Computed values

Task: estimate the DFT (r2SCAN) result for monoclinic F<sub>6</sub>In<sub>2</sub>V in P2<sub>1</sub>/c.
Answer: calculated direct band gap 0.29 eV